DFT results

DFT-r2SCAN run on Ir3Ga (#139) finished: lightness (L*) = 83, a* value = -1, colour coordinate b* = 2, C*_ab = 2